compound  space group  functional  result
BaLa$_{2}$Ru  R3m, no. 160  DFT (r2SCAN)  CIE L* 77; redness (a*) 0.00; CIE b* 0.00; C* (CIELAB color) 0.00
Ba$_{2}$PtAs$_{3}$  Fmmm, no. 69  r²SCAN+rVV10  DOS at the Fermi level 0.43 per eV per atom